## C3 Hf2 V2 (C2/m)
r2SCAN, intrinsic part, bands filled at 300 K results
spin Hall conductivity in r2SCAN with the spin along its own flow: 200 ħ/e S/cm
spin Hall conductivity in r2SCAN: -317 ħ/e S/cm